First-principles data

Q: What does r2SCAN give for Bi₆MgO₂₀P₄ [P1̄, #2]?
A: The effective mass of electrons at an angle of 6° to [111] is 0.67 mₑ, the effective mass of electrons at an angle of 13° to [111̄] is 2.4 mₑ and the effective mass of electrons at an angle of 2° to [11̄0] is 3.6 mₑ.

Q: What does r2SCAN+rVV10 give for AuAg2In [P-3m1]?
A: The formation energy from the elements is 0.01 eV per atom.

Q: What does r2SCAN give for Nb2Pt [I4/mcm]?
A: The minimum optical phonon frequency ω_min at the Γ point (imaginary modes negative) is 89.40 cm^-1.

Q: What does optB88-vdW give for Sn2Se [P63/mmc]?
A: The volume is 27.3 Å³ per atom.

Q: What does r2SCAN+rVV10 give for AlZnSbTe [R3m, #160]?
A: The mean phonon frequency ⟨ω⟩ for Zn atoms is 136 cm^-1, the mean phonon frequency ⟨ω⟩ for Al atoms is 283 cm^-1, the mean phonon frequency ⟨ω⟩ for Sb atoms is 124 cm^-1 and the mean phonon frequency ⟨ω⟩ for Te atoms is 113 cm^-1.

Task: estimate the r2SCAN+rVV10 and r2SCAN result for NH4Be2(BO3)F2 [R3].
Answer: conduction-band Fröhlich electron–phonon coupling constant 2.68, e⁻ polaron binding energy 223 meV, polaron-renormalized electron effective mass 0.99 mₑ and mean LO phonon frequency ωLO 80 meV

Q: What does r2SCAN shifted to the HSE06 gap give for Na4WO5 [P-1]?
A: The index of refraction at 589 nm for light polarized 37° from the c-axis is 1.87, the principal refractive index at 589 nm (46° from b) is 1.88 and the n(589 nm) at 39° from the a axis is 1.98.

Task: estimate the r2SCAN+rVV10 result for La₆Ge₂AsSe₃ [C2/m, #12].
Answer: compression modulus 67 GPa

Q: What does HSE06 give for Sr3OS2 [P-3m1]?
A: The theoretical smallest direct gap is 3.955 eV.

Task: estimate the r2SCAN+rVV10 result for Pd2SnRuTe6 [Pm].
Answer: volume 24.6 Å³ per atom

Task: estimate the MACE-MPA-0 (machine-learned potential) result for MgPbTi2O6 [Pmm2] (remark: without LO-TO splitting).
Answer: highest optical phonon frequency at Γ 808 cm^-1

Q: What does r2SCAN + spin-orbit coupling give for TiLaCsO₄ [P2₁/m, #11]?
A: The valence-band spin splitting is 0.00 meV, the valence-band spin-splitting strength αv is 0.00 eV Å, the conduction-electron spin splitting is 0.00 meV and the linear spin-splitting coefficient of the conduction band is 0.00 eV Å.

Task: estimate the r2SCAN+rVV10 result for Sr2MnAlTe5 [Cmc21].
Answer: EF-referenced center of mass of the occupied Te 5p partial DOS -2.13 eV

Q: What does PET-OMat-S (machine-learned potential) give for BaGa3 [P63/mmc] (remark: without LO-TO splitting)?
A: The highest optical phonon frequency at Γ is 190 cm^-1.

Q: What does rVV10 give for Nb₂O₂IBr₃ [P1, #1] (+3% uniaxial strain along [010])?
A: The volume is 24.6 Å³ per atom.

Task: estimate the r2SCAN with HSE06 band edges result for a zinc-for-copper substitution (ZnCu) in copper selenophosphate [I4̄2m, #121] (site 4d at 0 0.5 0.25) (remark: further charges may be stable).
Answer: trap level Et − Ev (+/0) 0.93 eV and trap depth Ec − Et (+/0) 0.02 eV

Q: What does r2SCAN + spin-orbit coupling give for VYKCl₆ [P3̄1c, #163]?
A: The magnetocrystalline anisotropy constant is -0.0011 MJ/m³, the anisotropy energy E_ani is -0.0017 meV per magnetic atom and the spin contribution to the magnetization is 0.14 T.

Q: What does r2SCAN+rVV10 give for amorphous Al₂₇.₃P₉.₁O₆₃.₆ (remark: a learned potential made the glass; this method failed its lab check; its conductivities tend to be low)?
A: The kAF (T = 100 K) is 0.474 W/m·K, the kAF (T = 150 K) is 0.709 W/m·K, the kAF (T = 200 K) is 0.887 W/m·K, the kAF (T = 250 K) is 1.02 W/m·K, the kAF (T = 400 K) is 1.24 W/m·K and the kAF (T = 500 K) is 1.32 W/m·K.

Q: What does r2SCAN + spin-orbit coupling give for n-type conduction in ordered AlSb₀.₅P₀.₅ [P4̄m2, #115] (remark: The undoped crystal's own electrons and holes change the coefficient by 10 μV/K or more up to 10¹⁸ per cm³ at 900 K, and the second set's often at heavier doping and lower temperature too. Those values hang on the gap, and on giving electrons and holes the same relaxation time. r2SCAN usually makes a gap too narrow. HSE06 gives these bands a gap of 1.05 eV)?
A: The (S²σ/τ)_max at T = 900 K subject to abs(S) ≥ 100 μV/K is 25 ×10¹⁰ W/(m K² s).

Q: What does r2SCAN give for CdHf [P4/nmm, #129]?
A: The real relative permittivity (n² − k²) at 633 nm is -2.9 and the imaginary dielectric function ε2(633 nm) is 27.

Task: estimate the r2SCAN+rVV10 result for Al₈SiO₁₄ [Pmc2₁, #26].
Answer: modulus of rigidity 75 GPa and modulus of elasticity in tension 189 GPa

Q: What does r2SCAN+U give for Fe6Ti4O15 [P-1]?
A: The E_VBM − E_VBM(opposite spin) is 1.08 eV and the CBM offset between the two spin channels is 0.61 eV.

Task: estimate the r2SCAN result for Hf3Ru3GeSi2 [P-62m].
Answer: Hf 5d projected DOS at the Fermi level (states/eV per Hf atom) 0.38, Ru 4d projected DOS at the Fermi level (states/eV per Ru atom) 0.48, Ge 4s projected DOS at the Fermi level (states/eV per Ge atom) 0.027, Ge 4p projected DOS at the Fermi level (states/eV per Ge atom) 0.28 and Si 3p projected DOS at the Fermi level (states/eV per Si atom) 0.13

Q: What does r2SCAN+rVV10 give for C₁₅H₁₈N₂O₄S [P1̄, #2]?
A: The formation energy from the elements is -0.23 eV per atom.

Task: estimate the r2SCAN result for Cu₂BaF₈ [C2, #5].
Answer: number of electrons in occupied 5p states per Ba atom 6.0, barium 5p band centre (filled states only, valence band top at zero) -9.55 eV, number of electrons in occupied 3d states per Cu atom 8.8, copper 3d band centre (filled states only, valence band top at zero) -2.49 eV, number of electrons in occupied 2p states per F atom 5.6 and fluorine 2p band centre (filled states only, valence band top at zero) -2.66 eV

Q: What does TM give for ZnNbF6 [P312]?
A: The density of states within about 0.4 eV of the Fermi energy is 0.964 states/eV per atom.

Task: estimate the r2SCAN+rVV10 with HSE06 band edges result for a lithium-for-beryllium substitution (LiBe) in SnBeAg₂Se₄ [I4̄, #82].
Answer: trap level Et − Ev (0/-) 0.06 eV and trap depth Ec − Et (0/-) 1.37 eV

Q: What does LAK give for Ca2HfTiO6 [I4/m] (+2.4% uniaxial strain along [100], other dimensions held)?
A: The theoretical energy band gap is 3.56 eV.

Q: What does r2SCAN give for YLaLi₂Se₄ [P2/m, #10]?
A: The εs is 23.5.

Q: What does r2SCAN+rVV10 give for Pmn21 Cu2HgSiSe4(010) on P-3m1 SrMg2As2(0001), fit 2?
A: The work of separation (WoS) is 0.657 J/m^2, the minimum distance across the interface d_min is 2.23 Å and the interfacial dipole is 0.548 eV.

Task: estimate the DD-RSH-CAM result for a calcium-for-boron substitution (CaB) in hexagonal boron nitride.
Answer: trap level Et − Ev (+/0) 2.00 eV, trap depth Ec − Et (+/0) 4.73 eV, trap level Et − Ev (0/-) 3.01 eV and trap depth Ec − Et (0/-) 3.73 eV

Task: estimate the PBEsol result for PdTa [P4/nmm, #129].
Answer: modulus of rigidity 75 GPa and modulus of elasticity in tension 202 GPa